First-principles data

According to PBEsol, chalcopyrite AlCuSe2 (space group #122) has a volume of the conventional unit cell of 341.4 Å³ and a number of atoms in the cell of 16.
At the r2SCAN level, GaMg2AgTe4 (space group #121) shows a volume of the conventional unit cell of 515.8 Å³, a number of formula units Z of 2 and a volume per atom of 32.24 Å³.
According to r2SCAN+rVV10, NbIBrCl2 (space group #71) has a volume of the conventional unit cell of 572.2 Å³, a number of atoms in the cell of 20 and a volume per atom of 28.61 Å³.
According to PBEsol0, HfHgCuNaSSe3 (space group #1) has a volume of the conventional unit cell (Z = 1) of 205.8 Å³.
At the LDA level, Zn2SnTe3 (space group P3m1) shows a volume of the conventional unit cell (6 atoms) of 186.2 Å³.
According to r2SCAN, AuPtY2 (space group #38) has a volume of the conventional unit cell (Z = 2) of 183.5 Å³.
According to PBE, SnIn2CdO6 (space group #187) has a volume of the conventional unit cell (10 atoms) of 144.3 Å³.
According to MEAM (force field), NiCu (space group #123) has a volume of the conventional unit cell of 68.06 Å³, a number of atoms in the cell of 6 and a volume per atom of 11.34 Å³.
At the r2SCAN level, RuLiO3 (space group #12) shows a volume of the conventional unit cell (Z = 4) of 202.2 Å³.
At the r2SCAN level, belovite-type NaSr3GdP3O12F shows a volume of the conventional unit cell of 564.1 Å³, a number of formula units Z of 2 and a volume per atom of 13.43 Å³.
At the LDA level, Li2RhGa (space group F-43m) shows a volume of the conventional unit cell (16 atoms) of 199.4 Å³ and a volume per atom of 12.46 Å³.
At the PBEsol level, Sn4CuAu2 (space group #166) shows a volume of the conventional unit cell (hexagonal axes, Z = 3) of 468.3 Å³.